r2SCAN+D3(BJ)-ATM gives HfTa2WSi2 (space group Fmm2) a unit cell volume of 383.7 Å³ and a number of atoms in the cell of 24.
r2SCAN gives Rh2TiAl (space group P4/mmm) a unit cell volume (4 atoms) of 56.40 Å³.
vdW-DF3-opt2 predicts that La2Ni2GaAs (space group P-6m2) has a unit cell volume (Z = 1) of 124.9 Å³ and a volume per atom of 20.82 Å³.
r2SCAN gives LaPtPO (space group P4/nmm) a unit cell volume of 144.6 Å³ and a number of formula units Z of 2.
PBE+SOC gives InAlSb2 (space group P-4m2) a unit cell volume (4 atoms) of 132.7 Å³.
PBE predicts that GaVWO6 (space group P42nm) has a unit cell volume of 192.2 Å³ and a number of formula units Z of 2.
MS-PBEl predicts that Sr2Ag3AuAl6 (space group P-6m2) has a unit cell volume (Z = 1) of 243.4 Å³.
r2SCAN gives PdNiAuIn (space group Pmmm) a unit cell volume (Z = 1) of 62.45 Å³.